Computed values

Ba₂Nb₁₅O₃₂ in R-3; HSE06; effective mass of holes m_h along the highest-mass direction: 1.7 mₑ; density of states effective mass of holes: 0.59 mₑ; effective density of states at the valence band edge at 300 K: 1.1e+19 per cm³